[r2SCAN+rVV10] rhombohedral zirconium disulfide (ZrS2) (space group R-3m, no. 166): shortest Zr–S bond length = 2.57 Å
[DFT (r2SCAN)] orthorhombic Ga3La2 (space group Cmcm, no. 63): smallest gallium–gallium separation d_min = 2.47 Å, shortest La–Ga bond length = 3.20 Å
[DFT (r2SCAN)] cubic MnCr (space group Pm-3m, no. 221): shortest Cr–Mn bond length = 2.64 Å
[DFT (r2SCAN)] tetragonal Ru2NiB2 (space group P4/mbm, no. 127): smallest boron–boron separation d_min = 1.85 Å, shortest Ni–B bond length = 2.13 Å, shortest Ru–B bond length = 2.28 Å